First-principles data

ZnTe with 10^19.45 phosphorus dopant atoms per cubic centimetre, synthesized at 1000 °C with the anion share set to 1 by VASP (PBEsol) -> log10 of the free hole concentration p in cm⁻³ 19.67, acceptor level above the valence band maximum 0.0447 eV, log10 of the compensating charge concentration in cm⁻³ 15.32, supersaturation expressed as a chemical potential difference -0.0609 eV
BeCN2 in I-4m2 by HSE06 -> computed Eg^dir 5.52 eV